DFT results

| Formula | Symmetry | System | Method | Result |
|---|---|---|---|---|
| α-LaC₂ | - | (110) surface plane, LaC₂ termination above LaC₂ | r²SCAN | workfunction 2.20 eV |
| Mg₂SnO₄ | Pbam, orthorhombic | - | derived from a search for surface states (r2SCAN) | semilocal Eg(surface)/Eg(bulk) 98 % |
| Cu₇Ag | P4/mmm, tetragonal | - | r²SCAN | plasma energy 8.56 eV; root mean square (RMS) electron velocity on the Fermi surface 11.0 ×10⁵ m/s; ρ·λ 7.56 ×10⁻¹⁶ Ω m²; minimum plasma frequency 8.37 eV; maximum Drude plasma frequency 8.66 eV; ρ0λ along the best axis 7.41 ×10⁻¹⁶ Ω m² |
| ZrH₂ (101) (I4/mmm) deposited on BaCu₂O₂ (100) (I4₁/amd) | - | - | r2SCAN+rVV10 | shortest interatomic distance across the interface 2.02 Å; interface dipole barrier 1.77 eV |